DFT results

* chalcopyrite CuBS2, beryllium-for-boron substitution: a hydrogen-like model (on r2SCAN+rVV10's band mass) (remark: a hydrogen-like estimate) defect's acceptor level, above the valence-band top 0.12 eV, defect's deepest level, from the nearer band edge 0.12 eV